First-principles data

At the r2SCAN+rVV10 level, Sr2CsCl5 in Immm (300 K) shows a third- to second-order force ratio F3/F2 in percent at classical thermal displacements of 25, a four-phonon percentage of the total scattering rate of heat-carrying phonons of 19 and a percentage of κ_lat carried by phonon coherences of 15. At the r2SCAN+rVV10 level, AuBiO3 in Pnma (600 K) shows a third- to second-order force ratio F3/F2 in percent at classical thermal displacements of 21, a four-phonon percentage of the total scattering rate of heat-carrying phonons of 10 and a percentage of κ_lat carried by phonon coherences of 13. According to DFT-r2SCAN, GaHo3S6 in Cmc2_1 (600 K) has a third- to second-order force ratio F3/F2 in percent at classical thermal displacements of 25, a four-phonon percentage of the total scattering rate of heat-carrying phonons of 9 and a percentage of κ_lat carried by phonon coherences of 16. At the r2SCAN+rVV10 level, GaGeAsSe in P3m1 (600 K) shows a third- to second-order force ratio F3/F2 in percent at classical thermal displacements of 23, a four-phonon percentage of the total scattering rate of heat-carrying phonons of 15 and a percentage of κ_lat carried by phonon coherences of 1. At the r2SCAN+U level, Sr3CoScO6 in R-3c (at 600 K) shows a third- to second-order force ratio F3/F2 in percent at classical thermal displacements of 18, a four-phonon percentage of the total scattering rate of heat-carrying phonons of 8 and a percentage of κ_lat carried by phonon coherences of 14. At the r2SCAN+U level, Pt2NiMgO6 in Cmmm (300 K) shows a third- to second-order force ratio F3/F2 in percent at classical thermal displacements of 12, a four-phonon percentage of the total scattering rate of heat-carrying phonons of 10 and a percentage of κ_lat carried by phonon coherences of 1. According to r2SCAN+rVV10, In4CdSb4Se in R3m (600 K) has a third- to second-order force ratio F3/F2 in percent at classical thermal displacements of 28, a four-phonon percentage of the total scattering rate of heat-carrying phonons of 35 and a percentage of κ_lat carried by phonon coherences of 5. At the r2SCAN+rVV10 level, monoclinic NbTe2 in C2/m (at 600 K) shows a third- to second-order force ratio F3/F2 in percent at classical thermal displacements of 23, a four-phonon percentage of the total scattering rate of heat-carrying phonons of 10 and a percentage of κ_lat carried by phonon coherences of 4. At the DFT-r2SCAN level, NaGdO2 in I41/amd (at 600 K) shows a third- to second-order force ratio F3/F2 in percent at classical thermal displacements of 22, a four-phonon percentage of the total scattering rate of heat-carrying phonons of 29 and a percentage of κ_lat carried by phonon coherences of 16. According to r2SCAN+rVV10, SnZnSbP in I2_12_12_1 (300 K) has a third- to second-order force ratio F3/F2 in percent at classical thermal displacements of 18, a four-phonon percentage of the total scattering rate of heat-carrying phonons of 14 and a percentage of κ_lat carried by phonon coherences of 1. At the DFT-r2SCAN level, Ga2SrSi2O8 in C2/c (300 K) shows a third- to second-order force ratio F3/F2 in percent at classical thermal displacements of 14, a four-phonon percentage of the total scattering rate of heat-carrying phonons of 20 and a percentage of κ_lat carried by phonon coherences of 49. At the DFT-r2SCAN level, Ba3P4O13 in P-1 (300 K) shows a third- to second-order force ratio F3/F2 in percent at classical thermal displacements of 14. According to DFT-r2SCAN, MnNdSbO in P4/nmm (600 K) has a third- to second-order force ratio F3/F2 in percent at classical thermal displacements of 26, a four-phonon percentage of the total scattering rate of heat-carrying phonons of 14 and a percentage of κ_lat carried by phonon coherences of 4. At the DFT-r2SCAN level, Li3TaO4 in P2/c (at 300 K) shows a third- to second-order force ratio F3/F2 in percent at classical thermal displacements of 16, a four-phonon percentage of the total scattering rate of heat-carrying phonons of 11 and a percentage of κ_lat carried by phonon coherences of 17. At the r2SCAN+rVV10 level, erniggliite (SnTl2As2S6) (300 K) shows a third- to second-order force ratio F3/F2 in percent at classical thermal displacements of 19, a four-phonon percentage of the total scattering rate of heat-carrying phonons of 26 and a percentage of κ_lat carried by phonon coherences of 25. At the DFT-r2SCAN level, β-CdP2 in P4_32_12 (300 K) shows a third- to second-order force ratio F3/F2 in percent at classical thermal displacements of 18, a four-phonon percentage of the total scattering rate of heat-carrying phonons of 8 and a percentage of κ_lat carried by phonon coherences of 1. According to DFT-r2SCAN, VCu2KS4 in Ama2 (300 K) has a third- to second-order force ratio F3/F2 in percent at classical thermal displacements of 19, a four-phonon percentage of the total scattering rate of heat-carrying phonons of 33 and a percentage of κ_lat carried by phonon coherences of 31. At the DFT-r2SCAN level, Ga2GeSe in I-42d (300 K) shows a third- to second-order force ratio F3/F2 in percent at classical thermal displacements of 18, a four-phonon percentage of the total scattering rate of heat-carrying phonons of 10 and a percentage of κ_lat carried by phonon coherences of 2. At the DFT-r2SCAN level, Cd2OSe in Pnma (300 K) shows a third- to second-order force ratio F3/F2 in percent at classical thermal displacements of 26, a four-phonon percentage of the total scattering rate of heat-carrying phonons of 21 and a percentage of κ_lat carried by phonon coherences of 16.